DFT results

Within r2SCAN+rVV10, (H3O)HSO4 (No. 14) is found to have a hole mass (at 7° from c) of 9.1 m_e, a hole mass (along b) of 20 m_e and a hole mass (at 7° from the normal to the bc plane) of 45 m_e.